## AsLiMgO₄ in No. 63
r2SCAN meta-GGA results
energy above hull: 8 meV/atom
cohesive energy: 4.68 eV/atom
density: 3.84 g/cm³

## C₁₄H₁₀O₅ in No. 2
r2SCAN+rVV10 results
energy above hull: 232 meV/atom
cohesive energy: 5.34 eV/atom
density: 1.68 g/cm³

## C₁₁H₉AgCl₄N₂O₂ in No. 4
r2SCAN+rVV10 results
energy above hull: 335 meV/atom
cohesive energy: 4.66 eV/atom
density: 2.23 g/cm³

## MnO₆TeTl₂ in No. 163
r2SCAN+U+rVV10 results
energy above hull: 0.0 meV/atom
density: 7.03 g/cm³
formation energy with spin-orbit coupling: -1.312 eV/atom

## LiPu₂S₃ in No. 71
r2SCAN meta-GGA results
energy above hull: 34 meV/atom
cohesive energy: 4.82 eV/atom
density: 7.29 g/cm³

## Br₆NaOsTl in No. 163
r2SCAN+rVV10 results
energy above hull: 75 meV/atom
cohesive energy: 3.02 eV/atom
density: 5.24 g/cm³
formation energy with spin-orbit coupling: -0.673 eV/atom

## K5VI8 in Cmmm
r2SCAN+U+rVV10 results
energy above hull: 50 meV/atom
density: 3.24 g/cm³
formation energy with spin-orbit coupling: -1.314 eV/atom

## Br₆PbZn₂ in No. 15
r2SCAN+rVV10 results
energy above hull: 34 meV/atom
cohesive energy: 2.70 eV/atom
density: 4.83 g/cm³
formation energy with spin-orbit coupling: -0.959 eV/atom

## Bi₂CuKS₄ in No. 36
r2SCAN meta-GGA results
energy above hull: 1 meV/atom
cohesive energy: 3.29 eV/atom
density: 5.41 g/cm³
formation energy with spin-orbit coupling: -0.566 eV/atom

## C18N2S2Br2F10 in P21/c
r2SCAN+rVV10 results
energy above hull: 312 meV/atom
cohesive energy: 5.34 eV/atom
density: 2.36 g/cm³

## Mg₅Sb₃ in No. 8
r2SCAN+rVV10 results
energy above hull: 113 meV/atom
cohesive energy: 2.53 eV/atom
density: 3.67 g/cm³
formation energy with spin-orbit coupling: -0.348 eV/atom

## ZrBr2Cl2 in P2/c
r2SCAN+rVV10 results
energy above hull: 8 meV/atom
cohesive energy: 4.18 eV/atom
density: 3.59 g/cm³

## C8H4B2S6 in P21/c
r2SCAN+rVV10 results
energy above hull: 234 meV/atom
cohesive energy: 5.07 eV/atom
density: 1.77 g/cm³

## RbCaInBr6 in P-31c
r2SCAN+rVV10 results
energy above hull: 28 meV/atom
cohesive energy: 3.27 eV/atom
density: 3.65 g/cm³

## Sr5Ga2F16 in Ccce
r2SCAN meta-GGA results
energy above hull: 4 meV/atom
cohesive energy: 5.04 eV/atom
density: 4.33 g/cm³

## Ca₄FeO₂₄Si₈Zn₃ in No. 1
r2SCAN+U results
energy above hull: 8 meV/atom
density: 3.80 g/cm³

## LaScTe₃ in No. 62
r2SCAN+rVV10 results
energy above hull: 28 meV/atom
cohesive energy: 4.84 eV/atom
density: 6.24 g/cm³
formation energy with spin-orbit coupling: -1.637 eV/atom

## Rb4CaCd3Br12 in Im-3m
r2SCAN+rVV10 results
energy above hull: 49 meV/atom
cohesive energy: 2.97 eV/atom
density: 4.18 g/cm³

## Cu6CrO8 in Fm-3m
r2SCAN+U results
energy above hull: 96 meV/atom
density: 5.11 g/cm³

## Gd3ReO8 in P21/c
r2SCAN meta-GGA results
energy above hull: 0.0 meV/atom
cohesive energy: 6.59 eV/atom
density: 8.69 g/cm³
formation energy with spin-orbit coupling: -3.061 eV/atom

## Br₆RuTl₃ in No. 14
r2SCAN+rVV10 results
energy above hull: 42 meV/atom
cohesive energy: 2.97 eV/atom
density: 6.39 g/cm³
formation energy with spin-orbit coupling: -0.657 eV/atom

## C10H10BCl2F4Mo in Pmmn
r2SCAN+rVV10 results
energy above hull: 113 meV/atom
cohesive energy: 4.93 eV/atom
density: 2.20 g/cm³

## C₁₂H₈N₄O₉ in No. 2
r2SCAN+rVV10 results
energy above hull: 484 meV/atom
cohesive energy: 4.98 eV/atom
density: 1.81 g/cm³

## NpO₉Rb₃U₂ in No. 164
r2SCAN+U results
energy above hull: 24 meV/atom
density: 7.60 g/cm³